crystal	space group	method	theoretical band gap [eV]
Mo4W5	No. 12	HSE06	0.00
Sr2Mg2SiGe	Pmc21	AK13	0.73